Calculations on Cs$_{2}$PdS$_{2}$ [No. 71] with GGA-PBEsol yield a minimum optical phonon frequency ω$_{min}$ at the Γ point (imaginary modes negative) of 46.68 cm^-1, an average electronic part of the relative permittivity of 6.166 and a direction-averaged n(0) of 2.483.

Experimentally, the interface of InP with InAs has a conduction band offset of 0.5 eV (InP's edge is the higher). Calculations on the indium arsenide/indium phosphide heterojunction, coherently strained to (001)-oriented In$_{0.5}$Al$_{0.5}$As with HSE06 + spin-orbit coupling yield a CBO (InP relative to InAs) of 0.488 eV, a VBO (InAs relative to InP) of 0.584 eV, a calculated E$_{g}$(InAs) of 0.318 eV and a calculated E$_{g}$(InP) of 1.39 eV.

Calculations on H$_\text{i}$ in LaHPo [No. 187] with r2SCAN with HSE06 band edges yield a (+/−) defect level above the top of the valence band of 1.60 eV and a (+/−) defect level below the bottom of the conduction band of 0.63 eV.

Calculations on LaSnSb$_{3}$ [No. 57] with r2SCAN+rVV10 yield an atomic volume of 29.4 A^3/atom.